Calculated properties

We ran r2SCAN shifted to the HSE06 gap on AgYSrS₃ [P2₁/m, monoclinic] and found that its refractive index (589 nm, 34° from c) is 2.49, its refractive index n along [010] at λ = 589 nm is 2.52 and its n (λ = 589 nm, E at 48° to a) is 2.53.
When FeB₂ [P2₁/m, monoclinic] (double counting: fixed, bands: pbesol, kelvin: 600) is calculated with PBEsol+DMFT at 600 K with a fixed double counting, paramagnetic, the band gap of the paramagnetic state from DMFT is 0.0 eV, the DMFT mass enhancement 1/Z is 1.78, the Sommerfeld parameter γ per f.u. in dynamical mean-field theory (DMFT) is 8.2 mJ/(mol K²), the largest long-time local moment (z component, paramagnetic DMFT) is 0.58 μB and the largest instantaneous local magnetic moment along one axis from DMFT is 1.81 μB.
We ran r2SCAN on BiLuBa₂O₆ [R3̄, rhombohedral] and found that its hull distance is 0.0 meV atom⁻¹, its cohesive energy E_c is 5.45 eV atom⁻¹, its ρ_calc is 8.09 g/cm^3 and its spin-orbit-corrected formation energy per atom is -2.629 eV atom⁻¹.
We ran r2SCAN on Li₂Cs₂SiO₄ [P1̄, triclinic] and found that its absolute ratio of negative- to positive-Grüneisen mode contributions to thermal expansion at 300 K, calculated with r²SCAN is 0.00 %, its fully quasi-harmonic mean linear thermal expansivity at T = 300 K computed with r2SCAN is 20.7 ppm/K and its Eα² at 300 K (Young's modulus E, mean linear CTE α from r2SCAN) is 20.0 J/(m³ K²).
When Ta₃LiK₂O₉ [Cmmm, orthorhombic] is calculated with r2SCAN, the mean atomic volume is 12.5 Å^3/atom.
We ran r2SCAN+rVV10 on BiCa₂NaCl₈ [P2/m, monoclinic] and found that its number of 6s electrons per bismuth atom in filled states is 2.0, its occupied Bi 6s band center relative to the valence band maximum is -8.77 eV, its number of 6p electrons per bismuth atom in filled states is 1.8, its number of 3p electrons per chlorine atom in filled states is 5.7 and its occupied Cl 3p band center relative to the valence band maximum is -1.45 eV.
When UPbF₆ [Cmme, orthorhombic] is calculated with r2SCAN+U shifted to the HSE06 gap, the zero-frequency electronic refractive index is 1.66, the optical dielectric constant is 2.75, the refractive index at 589 nm is 1.68, the Δn(λ → ∞) is 0.009, the birefringence at 589 nm is 0.010 and the V_d is 48.
When a zinc interstitial in Zn₂SrSb₂ [P3̄m1, trigonal] (in the growth limit that most favours this defect) is calculated with r2SCAN+rVV10 with HSE06 band edges (remark: further charges may be stable), the ΔE_f(q = +2) with the Fermi energy at the VBM is 2.02 eV, the ΔE_f(q = +1) with the Fermi energy at the VBM is 1.52 eV and the ΔE_f(q = 0) with the Fermi energy at the VBM is 1.63 eV.
When AlMg₂Si₂ [P4/mbm, tetragonal] is calculated with r2SCAN, the ε″ (interband, 3 eV) is 26 and the ε″ (interband, 5 eV) is 6.7.
When a missing titanium atom in rutile TiO₂ [P4₂/mnm, tetragonal] is calculated with HSE06 (remark: sensitive to the host's soft mode; the host may rearrange around v_Ti(0); shallow levels aren't counted), the highest stable q is 0 e.
When AuAgIrLa₂ [P4/nmm, tetragonal] is calculated with r2SCAN, the formation energy per atom is -0.68 eV atom⁻¹.
When K2Li2Zn3S5 [I-4] is calculated with DD-RSH-CAM with spin-orbit coupling, the calculated band gap is 4.80 eV.
We ran r2SCAN+rVV10 on lead fluoride (110) (fluorite type) covered by lead (111) (remark: this method failed a lab check: a work of adhesion's change between two substrates) and found that its work of separation is 0.31 J/m², its work of adhesion (capped at twice the metal surface energy) is 0.31 J/m² and its contact angle (CA) is 110 deg.
We ran r2SCAN on SrB₅O₇F₃ [Cmc2₁, orthorhombic] and found that its stiffness coefficient c44 is 13.5 GPa, its stiffness coefficient c55 is 97.1 GPa and its stiffness coefficient c66 is 12.8 GPa.
When α-Cr₂Ti is calculated with r2SCAN, the V_zz at the Ti nucleus is 0.00 ×10²¹ V/m², the V_zz at the Cr nucleus is -0.61 ×10²¹ V/m², the η_Q(Cr) is 0.00, the Cr quadrupolar coupling constant C_Q (absolute value) is 2.22 MHz and the highest nuclear quadrupole resonance frequency of chromium is 1.11 MHz.
When a selenium atom occupying a tellurium lattice site in RhGeTe₃ [R3̄, rhombohedral] (in the growth limit that most favours this defect) is calculated with r2SCAN+rVV10 with HSE06 band edges, the defect formation energy with E_F halfway between the VBM and CBM is 0.27 eV.
When CaPdGa2Ge [I4mm] is calculated with PBEsol, the elastic stiffness c33 is 139.9 GPa, the elastic stiffness c44 is 30.07 GPa, the free-carrier plasma energy averaged over all directions is 5.358 eV, the ħω_p,ab is 5.579 eV, the Drude plasma frequency for light polarized along c is 4.887 eV and the ρ_0λ averaged over transport directions is 13.67 10⁻¹⁶ Ω m².
We ran PET-MAD-S 1.6+D3(BJ) (machine-learned potential) on Ag2HfCl6 [R-3] and found that its mean atomic volume is 24.3 Å^3/atom.
We ran r2SCAN with HSE06 band edges on the hafnium oxide–crystalline scandium interface, with 2 O/nm² at the interface (remark: a learned potential made the glass; doubtful) and found that its p-type SBH is 4.538 eV.
We ran r2SCAN on Zn₂VO₇P [Cm, monoclinic] (remark: signs depend on the cell's orientation) and found that its piezoelectric tensor component e31 is -0.69 C/m2, its piezoelectric tensor component e32 is 0.08 C/m2, its piezoelectric tensor component e33 is 0.34 C/m2 and its piezoelectric tensor component e35 is 0.55 C/m2.
We ran r2SCAN on Pd2AsTe [P21/c] and found that its calculated band gap is 0.00 eV.
We ran r2SCAN on Ga₂Zn₂Ce [I4/mmm, tetragonal] and found that its nearest-neighbour Zn–Zn distance is 2.42 Å, its shortest Zn–Ga distance is 2.55 Å and its shortest Ce–Zn distance is 3.25 Å.
When a neutral zinc-on-indium antisite in In₂ZnSe₄ [P4̄2m, tetragonal] (pure-element reservoirs, 28-atom supercell) is calculated with SevenNet-0 (machine-learned potential), the defect formation energy is 0.35 eV.
When ScY₃La₄S₈ [R3̄m, rhombohedral] is calculated with r2SCAN, the ε″ (interband, 3 eV) is 1.7 and the ε″ (interband, 5 eV) is 4.8.
When P on Si's site in Ba2AgSi3 [Fddd] (site 16f at 0.12 0.47 0.12) is calculated with HSE06, the trap level E_t − E_v (1+/0) is 0.16 eV and the trap depth E_c − E_t (1+/0) is 0.01 eV.
We ran r2SCANh, of the electrons alone, at long wavelengths on WTiZnBa₃O₉ [P6₃mc, hexagonal] and found that its n_max − n_min is 0.018 and its index of refraction (n) is 2.043.
We ran r2SCAN+rVV10 shifted to the HSE06 gap on ZrTe₂S₆ [C2/m, monoclinic] and found that its zero-frequency electronic refractive index is 3.57, its optical dielectric constant is 12.7, its refractive index at 589 nm is 5.11, its Δn(λ → ∞) is 0.919, its birefringence at 589 nm is 2.363 and its lowest photon energy with direct absorption coefficient α_dir ≥ 1 μm⁻¹ is 1.55 eV.
When GeN₂Br₂ [C2/m, monoclinic] is calculated with r2SCAN with spin–orbit coupling, the hole-band spin splitting is 0.00 meV, the linear spin-splitting coefficient for holes is 0.00 eV Å, the magnitude of the conduction-band spin splitting is 0.00 meV and the CB spin-splitting coefficient α is 0.00 eV Å.
We ran r2SCAN on AgNiCoSb₄ [C2/m, monoclinic] and found that its calculated band gap is 0.00 eV.
We ran r2SCAN on Ruddlesden–Popper TiPrNaO₄ and found that its formation energy per atom is -3.20 eV atom⁻¹.
We ran r2SCAN on a neutral missing calcium atom in Al₃Ca₃SbSi₂O₁₄ [P321, trigonal] (μ_Ca at the Ca-rich limit) and found that its change in net magnetic moment is 0.0 μB.
When Sc4Ru2CuIn [R-3m] is calculated with r2SCAN, the V_zz at the Cu nucleus is 0.88 ×10²¹ V/m², the η_Q(Cu) is 0.00, the Cu quadrupolar coupling constant C_Q (absolute value) is 4.69 MHz, the highest nuclear quadrupole resonance frequency of copper is 2.35 MHz, the V_zz at the In nucleus is -1.19 ×10²¹ V/m² and the η_Q(In) is 0.00.